| Crystal | Symmetry | Theory | Result |
|---|---|---|---|
| Cs2CuNbTe4 | Pca21 | r2SCAN meta-GGA | Debye average elastic wave velocity (v<sub>m</sub>) 1.29 km s⁻¹; maximum speed of sound in any direction 2.26 km s⁻¹; minimum acoustic velocity v<sub>min</sub> over all propagation directions 0.95 km s⁻¹; polycrystalline specific acoustic impedance ρv_L 10.0 MRayl; minimum lattice thermal conductivity at 300 K (Cahill model) 0.21 W m-1 K-1 |
| Ti<sub>3</sub>Co<sub>2</sub>Cu<sub>2</sub>Al | Pmm2, orthorhombic | PET-OMat-S (machine-learned potential) | cell volume per atom 13.7 Å3/atom |
| Sc3Ru4In | R-3m | r2SCAN meta-GGA | imaginary part of the interband dielectric function at 0.5 eV 146; imaginary part of the interband dielectric function at 0.75 eV 76; imaginary part of the interband dielectric function at 1 eV 39; imaginary part of the interband dielectric function at 1.25 eV 20; imaginary part of the interband dielectric function at 1.5 eV 12; imaginary part of the interband dielectric function at 2 eV 8.7 |
| MgFe(CO<sub>3</sub>)<sub>2</sub>(10-14) surface | R-3, rhombohedral | HSE06, as a correction to r²SCAN+rVV10 | surface ionisation potential at the HSE06 level 5.97 eV; EA (HSE06, most stable surface) 2.03 eV |